Simulation summary

## CuSi (Immm)
DFT (PBEsol) results
magnetic moment per formula unit: 0.00 μB

## IrMgBiNaO6 (P21, #4)
r2SCAN meta-GGA results
magnetic moment per formula unit: 0.00 μB

## La3TiAl2O9 (P-3m1)
DFT (PBEsol) results
remark: another spin order may be lower
magnetic moment per formula unit: 0.91 μB

## BiOsSr2O6 (R-3, #148)
DFT-LDA results
remark: another spin order may be lower
magnetic moment per formula unit: 2.58 μB

## Al33Co14Ti12 (P4/mmm, #123)
r2SCAN meta-GGA results
magnetic moment per formula unit: 4.38 μB

## CrLiSiO4 (Imma, #74)
r2SCAN+U results
magnetic moment per formula unit: 0.00 μB

## WTl2O6 (C2/c, #15)
HSE06 hybrid DFT results
magnetic moment per formula unit: 0.00 μB

## C8H20Cl2CoN4O4 (P-1)
r2SCAN+rVV10 results
magnetic moment per formula unit: 3.00 μB

## Cd2Be3Se4S (Cmc21)
r2SCAN+rVV10 results
magnetic moment per formula unit: 0.00 μB

## BiTlCs2I6 (C2/m, #12)
r2SCAN+rVV10 results
magnetic moment per formula unit: 0.00 μB

## Sc2Si (P2/c, #13)
r2SCAN meta-GGA results
remark: the magnetic order is undecided
magnetic moment per formula unit: 0.0 μB

## Pd9CrSc2 (P4/mmm, #123)
PBEsol+SOC results
remark: other calculations of this phase find no net moment
magnetic moment per formula unit: 2.19 μB

## Ba2InZrTe5 (Cmc21)
r2SCAN+rVV10 results
magnetic moment per formula unit: 0.00 μB

## CoAcSi (P213, #198)
r2SCAN meta-GGA results
magnetic moment per formula unit: 0.00 μB

## SnAlPr (I41md, #109)
rSCAN results
remark: another spin order may be lower
magnetic moment per formula unit: 2.47 μB

## Na6Ge2S7 (C2/c, #15)
r2SCAN meta-GGA results
magnetic moment per formula unit: 0.00 μB

## Pd2CoMn (C2/m, #12)
rVV10 results
remark: another spin order may be lower
magnetic moment per formula unit: 6.02 μB

## LiRuPb2O6 (R3)
AM05 results
remark: another spin order may be lower
magnetic moment per formula unit: 0.83 μB

## V3S5 (P-1, #2)
r2SCAN meta-GGA results
magnetic moment per formula unit: 5.00 μB

## Au4Rh4Pt (I4/mmm, #139)
r2SCAN meta-GGA results
remark: another spin order may be lower
magnetic moment per formula unit: 4.27 μB

## SrMnWO6 (P-1)
r2SCAN+U results
remark: the magnetic order is undecided
magnetic moment per formula unit: 3.00 μB

## TaScSr2O6 (P21/c, #14)
DFT (PBEsol) results
magnetic moment per formula unit: 0.00 μB

## PtV8 (I4/mmm, #139)
DFT (PBE) results
magnetic moment per formula unit: 0.00 μB

## Sn2Li9Si (P3m1, #156)
r2SCAN meta-GGA results
magnetic moment per formula unit: 0.00 μB

## Eu2SrF6 (Immm, #71)
r2SCAN meta-GGA results
remark: the magnetic order is undecided
magnetic moment per formula unit: 14.00 μB

## Fe2LuSrO5 (P4/mmm, #123)
HISS results
remark: another spin order may be lower
magnetic moment per formula unit: 9.0 μB

## Ru4Mn2ScHf5 (I4/mmm, #139)
r2SCAN meta-GGA results
remark: another spin order may be lower
magnetic moment per formula unit: 1.48 μB

## NpTlNaS3 (P21/m, #11)
r2SCAN+rVV10 results
magnetic moment per formula unit: 0.00 μB

## Pt4RuTa (F-43m, #216)
MS-B86bl results
remark: another spin order may be lower
magnetic moment per formula unit: 1.24 μB

## copper titanate (P-1, #2)
r2SCAN meta-GGA results
magnetic moment per formula unit: 0.00 μB

## Sc4SiBiTe2 (R-3m)
r2SCAN meta-GGA results
magnetic moment per formula unit: 0.00 μB

## Sn11HfCa18O42 (P1, #1)
r2SCAN meta-GGA results
magnetic moment per formula unit: 0.00 μB